DFT results

- MgAg4Au4 [I4/mmm, No. 139]: DFT-r2SCAN energy above hull 50 meV/atom, cohesive energy 3.15 eV/atom, states at Fermi level 0.28 per eV per atom, unenhanced Sommerfeld coefficient 6.03 mJ/(mol K²), density 13.22 g/cm³, formation energy with spin-orbit coupling -0.157 eV/atom